Crystal  Symmetry  System  Theory  Remark  Result
ZrMoGa3  C2/m  -  DFT (PBEsol)  -  volume 16 A^3/atom
SrF3  Cmcm  -  r2SCAN shifted to the HSE06 gap  -  static refractive index n(0) 1.77; electronic part of the relative permittivity (ε_el) 3.15; n(589 nm) 1.94; long-wavelength refractive-index anisotropy 0.635; birefringence at 589 nm 0.913; reciprocal dispersive power 4.8
C16H10Fe4O12S4  P-1  -  hybrid DFT (HSE06)  -  calculated smallest direct gap 3.29 eV; calculated SOC-corrected band gap 3.29 eV
Hf3SSe3Te2  Cm  +1.6% biaxial strain in the (100) plane  rev-vdW-DF2  -  electronic DOS in a window of about ±0.2 eV centered on the Fermi energy 0.091 states/eV per atom; strain energy E_s 1.976 meV/atom; mean in-plane stress σ_∥ (positive = tensile) 0.831 GPa
Ba3As2P  P-62m  -  r2SCAN+rVV10  -  B_0 39 GPa
strontium gallium tantalate (Sr2GaTaO6)  I4/m  Vac(Ta) center  DD-RSH-CAM  -  (3+/2+) triple donor level above the valence band 1.64 eV; (3+/2+) triple donor level below the conduction band 5.34 eV; (−/5−) transition level above the valence band 2.81 eV; (−/5−) transition level below the conduction band 4.17 eV
CrHfLiS4  Imma  -  DFT (r2SCAN)  -  calculated smallest direct gap 1.61 eV; calculated SOC-corrected band gap 1.57 eV
a-Zn0.58Sn0.3Ga0.12O1.36  -  -  r2SCAN+rVV10  a learned potential made the glass  electronic dielectric constant ε_el 4.14; static permittivity ε_s 14.1
HfPSbZr  P63mc  (10-11) facet, top layer Zr, then P  DFT (r2SCAN)  -  WF 3.1 eV
AsHgP  P3m1  -  r2SCAN+SOC  The undoped crystal's own electrons and holes change the coefficient by 10 μV/K or more up to 10¹⁹ per cm³ at 600 K and up to 10¹⁹ at 900 K, and the second set's often at heavier doping and lower temperature too. Those values, of which some even have their sign reversed, hang on the gap, and on giving electrons and holes the same relaxation time. r2SCAN usually makes a gap too narrow. HSE06 gives these bands a gap of 0.61 eV  thermoelectric power of the undoped crystal at 300 K -257 μV/K; thermoelectric power of the undoped crystal at 600 K -163 μV/K; thermoelectric power of the undoped crystal at 900 K -129 μV/K
O7Sn3Zn  P63  -  hybrid DFT (HSE06)  -  calculated smallest direct gap 3.09 eV; calculated SOC-corrected band gap 2.94 eV
alpha-lithium iodate  -  -  DFT (r2SCAN)  signs depend on the cell's orientation  frequency-doubling coefficient d33 -6.89 pm/V; frequency-doubling coefficient d31 -6.51 pm/V
tetragonal AlInP2(100) [zincblende (110)]/cubic SiGe(110) heterostructure  -  -  r2SCAN+rVV10 with HSE06 band edges  not checked against measurements  valence band lineup (AlInP2 measured from SiGe) -1.06 eV; conduction band lineup (AlInP2 measured from SiGe) 0.11 eV
Sr8Fe3N8  C2/m  -  DFT (r2SCAN)  -  single-crystal elastic constant C44 35.7 GPa; single-crystal elastic constant C55 32.5 GPa; single-crystal elastic constant C66 34.8 GPa; single-crystal elastic constant C15 6.1 GPa; single-crystal elastic constant C25 -2.2 GPa; single-crystal elastic constant C35 2.4 GPa
chalcopyrite CGSe  I-42d  Vac(Cu)× center, copper-rich environment  DFT (r2SCAN)  -  formation energy before relaxation 0.38 eV
B6HfO18Sr7  R-3  Li(Sr) center, at (0.04, 0.46, 0.32), Wyckoff 18f, defect E_form minimized over allowed chemical potentials  r2SCAN with HSE06 band edges  further charges may be stable  defect formation energy at mid-gap 0.29 eV